CSi3 (P2/m) / hybrid DFT (HSE06) / average DOS within approximately ±0.4 eV of the Fermi level: 0.103 states/eV per atom / highest Γ-point phonon frequency of the simulation cell: 837.3 cm⁻¹